Simulation summary

[r2SCAN meta-GGA] IrPd4RuSi3 (Amm2): density of states within about 0.2 eV of the Fermi energy = 0.526 states/eV per atom, Hill shear modulus = 62.65 GPa, E_VRH = 170.3 GPa, Hill-averaged Poisson ratio = 0.359, longitudinal sound velocity vl (polycrystalline) = 5.218 km/s, polycrystalline shear wave velocity = 2.444 km/s
[HSE06+SOC] MgS0.375Te0.625/InAs0.75Sb0.25 on InAs(110) (remark: this method failed a lab check: barrier for electrons): band offset CBM(second layer) − CBM(first layer) = -1.342 eV
[r2SCAN meta-GGA] LaCa2S3 (Immm): hyperbolic spectral bandwidth Δ(ħω) = 0.00 eV, average interband contribution to Im(ε) in the 800–2500 nm range = 1.0
[r2SCAN meta-GGA] AlK3O3 (C2/m): mean net atomic charge of K from Bader analysis = 0.82 e, mean net atomic charge of Al from Bader analysis = 2.52 e, mean net atomic charge of O from Bader analysis = -1.66 e